DFT results

Formula & Symmetry & Functional & Distance to the next valence band of its spin [eV] \\
\hline
RbNiRuBr₆ & P312, #149 & r2SCAN+U+rVV10 & 0.01 \\